First-principles data

Calculations on Sc2Rh2O7 (Fd-3m) with DFT-r2SCAN yield a partial DOS of Sc 3d states at E_F per eV and Sc atom of 0.057, a partial DOS of Rh 4d states at E_F per eV and Rh atom of 0.86 and a partial DOS of O 2p states at E_F per eV and O atom of 0.13.

Calculations on Y3Zn4Al2 (C2/m) with DFT-r2SCAN yield a partial DOS of Y 4d states at E_F per eV and Y atom of 1.22, a partial DOS of Zn 3d states at E_F per eV and Zn atom of 0.018 and a partial DOS of Al 3p states at E_F per eV and Al atom of 0.31.

With DFT-r2SCAN, we obtain for triclinic Ni-Cu-Al compound Ni2Cu3Al3 (P-1) a partial DOS of Ni 3d states at E_F per eV and Ni atom of 0.44, a partial DOS of Cu 3d states at E_F per eV and Cu atom of 0.090 and a partial DOS of Al 3p states at E_F per eV and Al atom of 0.27.

Calculations on tetragonal strontium iridium germanide (SrIrGe3) (I4mm) with DFT-r2SCAN yield a partial DOS of Sr 4d states at E_F per eV and Sr atom of 0.20, a partial DOS of Ir 5d states at E_F per eV and Ir atom of 0.39, a partial DOS of Ge 4s states at E_F per eV and Ge atom of 0.043 and a partial DOS of Ge 4p states at E_F per eV and Ge atom of 0.26.